Calculated properties

Q: What does r2SCAN meta-GGA give for Ba4PdAu (P4/mmm)?
A: The Ba 5d PDOS at EF (states/eV/Ba atom) is 0.76, the Pd 4d PDOS at EF (states/eV/Pd atom) is 0.053 and the Au 5d PDOS at EF (states/eV/Au atom) is 0.020.

Q: What does PET-OMAD-S (machine-learned potential) give for 2H-ScCuO₂ (#194) (+1.12% shear strain between [0001] and [11-20]) (remark: doubtful: differences from other cells or methods may come from unequal k-meshes, smearings or other settings)?
A: The lattice thermal conductivity at room temperature, averaged over x, y and z is 9.122 W m⁻¹ K⁻¹, the κph(300 K) perpendicular to the c axis is 9.877 W m⁻¹ K⁻¹, the phonon thermal conductivity along the c-axis at room temperature is 7.613 W m⁻¹ K⁻¹ and the orientation-averaged phonon thermal conductivity at room temperature for isotopically pure material is 9.180 W m⁻¹ K⁻¹.

Task: estimate the r2SCAN meta-GGA result for AgTi₃S₆ (#148).
Answer: bulk resistivity times mean free path along the axis where the product is largest 104 ×10⁻¹⁶ Ω m²

Q: What does r2SCAN+U give for La₂AlVO₆ (#14)?
A: The valence-band hole effective mass at an angle of 4° to a is 15 m_e, the mh* along b is 16 m_e and the mh at 4° to the (001) plane normal is 21 m_e.

Q: What does r2SCAN+rVV10 give for RbSrInCl₆ (#163)?
A: The average Bader volume of Rb is 28.9 Å3, the average Bader volume of Sr is 19.2 Å3, the average Bader volume of In is 13.6 Å3 and the average Bader volume of Cl is 36.3 Å3.

Task: estimate the r2SCAN+rVV10 with HSE06 band edges result for CoAl(110) on AlN(11−20) (wurtzite structure).
Answer: electron injection barrier 2.67 eV

Q: What does r2SCAN meta-GGA give for Hf₃ZrO (#221)?
A: The elastic shear modulus is 77.8 GPa, the Young modulus is 197 GPa, the Poisson's ratio (μ) is 0.26, the ρ_calc is 11.6 g/cm³, the bulk modulus is 139 GPa and the universal anisotropy factor AU is 0.47.

Q: What does r2SCAN shifted to the HSE06 gap give for K₃Ag(SCN)₄ (#14)?
A: The n at 589 nm along the indicatrix axis 6° from the crystallographic c axis is 1.67, the n (λ = 589 nm, E nearly ⊥ bc) is 1.90 and the RI at 589 nm (along b) is 1.92.

Task: estimate the r2SCAN meta-GGA result for hexagonal BaVSe3 (P63/mmc).
Answer: bulk modulus B 45 GPa

Q: What does DFT (PBEsol) give for ThTeF₂ (#59)?
A: The Hill-averaged shear modulus GH is 40.66 GPa, the Hill-averaged Young's modulus is 107.5 GPa, the Poisson's ratio (Hill) is 0.322, the aggregate compressional wave velocity VP is 4.220 km s⁻¹ and the vt (polycrystal) is 2.160 km s⁻¹.

Task: estimate the r2SCAN meta-GGA result for a neutral B interstitial defect (Bᵢ) in Ti₆Ga₂N (#123) (36-atom cell).
Answer: maximum host-atom displacement 0.100 angstrom

Task: estimate the r2SCAN+rVV10 result for the Cu₂MgSiS₄ (010) [Pmn2₁]/RbHoSe₂ (0001) [R-3m] interface.
Answer: separation work 0.20 J/m², minimum atom–atom distance between film and substrate 3.37 angstrom and interface dipole potential step ΔV 1.27 eV

Q: What does HSE06 hybrid DFT give for InSiAsO₆ (#163)?
A: The volume is 9.9 A^3/atom.

Task: estimate the r2SCAN meta-GGA result for Y₃NiPt₂Pb₃ (#189).
Answer: average Bader volume of Y 15.5 Å3, average Bader volume of Ni 16.0 Å3, average Bader volume of Pt 28.5 Å3 and average Bader volume of Pb 26.0 Å3

Task: estimate the r2SCAN+U+rVV10 shifted to the HSE06 gap result for Co₂NpBr₈ (#12).
Answer: long-wavelength refractive index 2.02, high-frequency relative permittivity 4.07, refractive index at a wavelength of 589 nm 2.31, double refraction at long wavelengths 0.127, refractive-index anisotropy at 589 nm 0.311 and threshold energy for direct absorption of 1 per micrometer 2.08 eV

Q: What does PBEsol+DMFT at 600 K with a fixed double counting, paramagnetic give for Co3Si (Fm-3m) (double counting: fixed, bands: pbesol, kelvin: 600)?
A: The PM-state E_gap (DMFT) is 0.0 eV, the largest long-time local moment (z component, paramagnetic DMFT) is 1.60 Bohr magnetons and the largest DMFT instantaneous on-site magnetic moment (z component) is 1.85 Bohr magnetons.
As measured, Co3Si (phase not stated) has a band gap of 0 eV (metallic, no gap).